[r2SCAN+rVV10 with HSE06 band edges] BaLaAuTeSe2 (space group Cmcm, #63), point defect K_Ba, growth conditions most conducive to defect formation: formation energy with Fermi level at valence band top (charge 0) = 0.68 eV, formation energy with Fermi level at valence band top (charge -1) = 0.70 eV
[GGA-PBEsol] chalcopyrite CuBS2, point defect Re_Cu, 1/8 substitution: substitution energy = 4.0 eV